Computed values

[r2SCAN] Cr2B(115) slab (#70): surface energy = 3.39 J/m²